Calculated properties

formula  symmetry  system  theory  remark  result
TaNi9Ga2  P4/mmm, No. 123  -  r2SCAN meta-GGA  -  calculated band-gap energy 0.00 eV
orthorhombic chromium monoboride  -  (100) surface, 8.7 Å slab  DFT-LDA  doubtful: it includes the strain energy of another functional's geometry  surface energy γ 4.93 J m-2